Simulation summary

orthorhombic PbPtO₃ (Cmcm), in the BaPtO₃ lattice
functional: r2SCAN meta-GGA
mh* (harmonic average over directions): 0.849 m_0
shear modulus (VRH average): 41.27 GPa
Young's modulus (Voigt–Reuss–Hill average): 105.6 GPa
Poisson's ratio from the Hill-averaged bulk and shear moduli: 0.279
polycrystalline P-wave velocity: 3.524 km/s

triclinic Ag₅Au₄Sb (P1̄)
functional: r2SCAN meta-GGA
bulk modulus K: 112 GPa